Simulation summary

CuMnSnS4 (Imma) was studied in r2SCAN, where its 11 component of the elastic stiffness tensor in Voigt notation equals 127 GPa, its 12 component of the elastic stiffness tensor in Voigt notation equals 35.7 GPa, its 13 component of the elastic stiffness tensor in Voigt notation equals 69.6 GPa, its 22 component of the elastic stiffness tensor in Voigt notation equals 145 GPa, its 23 component of the elastic stiffness tensor in Voigt notation equals 76.4 GPa and its 33 component of the elastic stiffness tensor in Voigt notation equals 95.0 GPa.
Within r2SCAN with spin–orbit coupling, SnHgRb2Te4 (I-42m, #121) is found to have a spin-orbit-induced spin splitting in the valence band of 0.00 meV, a spin-splitting energy ΔE (CB) of 0.00 meV and a spin-splitting coefficient α for conduction electrons of 0.20 eV Å.
Within r2SCAN+U, CrYO3 (Pnma, #62) is found to have a vib. free energy (50 K) of 69 meV/atom, a vib. free energy (100 K) of 68 meV/atom, a vib. free energy (200 K) of 61 meV/atom, a vib. free energy (298 K) of 47 meV/atom, a vib. free energy (600 K) of -32 meV/atom and a vib. free energy (1000 K) of -192 meV/atom.
Ni3TiY2Ge4 (P-4m2, #115) was studied in r2SCAN, where its ε_2^inter(3 eV) equals 12 and its ε_2^inter(5 eV) equals 9.8.
NiP3O9 (Pbcm, #57) was studied in r2SCAN+U, where its calculated E_g^dir equals 0.91 eV.
Within r2SCAN, GaTiFe2 (Fm-3m, #225) is found to have a largest site-resolved magnetic moment of 2.56 Bohr magnetons, a net magnetization of 0.811 T and an unsigned degree of spin polarisation at E_F of 67 %.
Ag4P2S7 (C2/c, #15) was studied in r2SCAN with spin–orbit coupling, where its spin-orbit-induced spin splitting in the valence band equals 0.00 meV, its VB spin-splitting coefficient α equals 0.00 eV Å, its spin-splitting energy ΔE (CB) equals 0.00 meV and its spin-splitting coefficient α for conduction electrons equals 0.00 eV Å.
Within r2SCAN, Ir5W4Nb (P4/mmm, #123) is found to have a Nb 4d partial density of states at the Fermi level per eV per Nb atom of 0.67, a W 5d partial density of states at the Fermi level per eV per W atom of 0.52 and an Ir 5d partial density of states at the Fermi level per eV per Ir atom of 0.31.
Within r2SCAN+rVV10, Hf2NiAs (P21/m) is found to have a shear modulus of 94 GPa and an elastic modulus of 238 GPa.
InZnY (P-6m2, #187) was studied in r2SCAN, where its spin polarization at E_F equals -10 %.
PbSn2ZnSe4 (P2/m) was studied in PBEsol, where its density of states N(E) averaged over approximately E_F ± 0.4 eV equals 0.187 states/eV per atom.
Within r2SCAN, AcOsAl4Si2 (P4/mmm) is found to have an ε_2^inter(0.5 eV) of 53, an ε_2^inter(0.75 eV) of 41, an ε_2^inter(1 eV) of 36, an ε_2^inter(1.25 eV) of 27, an ε_2^inter(1.5 eV) of 22 and an ε_2^inter(2 eV) of 18.
CaRb3Cs3Cl8 (R-3m, #166) was studied in r2SCAN+rVV10, where its calculated bandgap energy equals 5.4 eV.
1L-MoTeS/1L-PtTeSe was studied in r2SCAN+rVV10, where its binding energy per unit area equals 16.5 meV Å⁻², its interfacial distance equals 3.27 angstrom and its interface dipole energy equals 0.0378 eV.
Within r2SCAN+rVV10 shifted to the HSE06 gap, C18H14F2N2Si (P-1) is found to have a principal refractive index at 589 nm (43° from a) of 1.69, a refractive index n at 50° from [010] (λ = 589 nm) of 1.83 and a refractive index at 589 nm at 40° to the c axis of 2.42.
Within r2SCAN with HSE06 band edges, Zr on Ca's site in CaZr2TeO8 (Cmmm) (remark: further charges may be stable) is found to have a transition level (2+/0) above E_v of 2.44 eV and a transition level (2+/0) below E_c of 1.50 eV.
Bi2LuO4Br (P4/mmm, #123) (at 300 K) was studied in r2SCAN, where its force from third-order IFCs as % of that from second-order IFCs at classical thermal displacements equals 15, its Γ_4ph as a percentage of Γ_total for heat-carrying phonons equals 10 and its percentage of lattice thermal conductivity from wave-like tunnelling equals 4.
In3PSb2 (P-3m1, #164) was studied in r2SCAN (remark: doubtful), where its density of states N(E) averaged over approximately E_F ± 0.2 eV equals 0.436 states/eV per atom.
Th3CmO8 (R-3m, #166) was studied in r2SCAN, where its calculated band gap in the presence of spin-orbit coupling equals 0.00 eV.
the (110) CdCu2Gd2 surface (P4/mbm, #127) (half a layer of Cd termination above Gd) was studied in r2SCAN, where its local magnetic moment of the topmost Gd atoms equals 7.23 Bohr magnetons.
TaMg2Na3O6 (C2/m, #12) was studied in r2SCAN, where its shear modulus equals 79 GPa and its elastic modulus equals 192 GPa.
Within HSE06, a random solid solution of Cu2HgSnTe3.6S0.4 (I-42m, #121) is found to have an energy gap to the conduction band edge at the zone-boundary point k = (0.5, 0.5, 0) of 0.47 eV.
Ru2Sr2Si2C (C2/m, #12) was studied in r2SCAN, where its unscreened free-carrier plasma energy ħω_p equals 3.51 eV, its smallest principal Drude plasma energy ħω_p equals 2.22 eV, its lowest bulk plasmon energy equals 14.27 eV, its solar absorptance at zero transmittance equals 55 %, its VLT (10 nm film) equals 32 % and its width of the hyperbolic region equals 0.00 eV.
CeLiO2 (P21/c, #14) was studied in r2SCAN+U shifted to the HSE06 gap, where its E_onset (direct absorption, α = 1/μm) equals 2.91 eV, its calculated E_onset − E_g equals 0.03 eV, its E_onset (direct absorption, α = 10/μm) equals 3.11 eV, its linear absorption coefficient (direct transitions, 589 nm) equals 0.00 per μm and its maximum theoretical PV efficiency for a 0.5-micrometer-thick absorber (direct absorption only) equals 5.6 %.
Within r2SCAN, MgSrB2O5 (P21/c, #14) is found to have a shear modulus of 38.7 GPa, an elastic modulus of 101 GPa, a lateral contraction ratio ν of 0.31, a volumetric mass density of 3.50 g/cm^3, a hydrostatic bulk modulus of 78.6 GPa and a Ranganathan–Ostoja-Starzewski anisotropy index of 2.9. In experiments on MgSrB2O5 (P21/c), the density is 3.499 g/cm³ (calculated from X-ray cell, X-ray diffraction).
KNpF8 (P4/nmm) was studied in r2SCAN, where its electron effective mass equals 38.00 m_0.
Within r2SCAN, Hf3SiO8 (I-42m, #121) is found to have an ordinary refractive index of 2.107 and a n (E ∥ c) of 2.045.
Pt10YBa (Pmmm, #47) was studied in r2SCAN, where its CIELAB lightness L* equals 84, its CIELAB a* equals -1, its CIELAB yellow-blue coordinate b* equals 4 and its C* value in CIELAB color space equals 4.
Ni2Ti (Cmcm, #63) (+1% uniaxial strain along [010]) was studied in HSE06, where its calculated bandgap energy equals 0.0 eV.
Within HSE06, AlCd2AsS2 (Pmn21, #31) is found to have a calculated E_g^dir of 1.92 eV.
Y2IrO6 (P42/mnm) was studied in r2SCAN, where its atomization energy per atom with SOC equals 5.95 eV per atom.
Au3AgSr2As4 (P-4m2, #115) was studied in r2SCAN, where its formation energy equals -0.6 eV per atom.